Calculated properties

compound  space group  functional  result
B2NSb  P-6m2  LDA  cell volume V (4 atoms) 59.44 Å³
palladium aluminum antimonide Pd6AlSb  P4/mmm, No. 123  r2SCAN  cell volume V 122.8 Å³; number of formula units Z 1; volume per atom 15.35 Å³
C42H24N16S2  P-1, No. 2  rVV10  cell volume V 934.8 Å³; number of formula units Z 1; volume per atom 11.13 Å³
In2AlGaSbAs3  Cm, No. 8  HSE06  cell volume V 433.6 Å³; number of formula units Z 2; volume per atom 27.10 Å³
beryllium cadmium zinc selenide BeCd3Zn3Se7  R3m, No. 160  PBEsol  cell volume V (hexagonal axes) 1003 Å³; number of formula units Z 3
V-Co compound VCo7  P-6m2, No. 187  r2SCAN  cell volume V 86.80 Å³; number of atoms in the cell 8
Heusler TaCo2Al  -  SevenNet-0 (machine-learned potential)  cell volume V 211.2 Å³; number of formula units Z 4; volume per atom 13.20 Å³
LiGaSiO4  Imma, No. 74  r2SCAN  cell volume V 246.7 Å³; number of atoms in the cell 28; volume per atom 8.810 Å³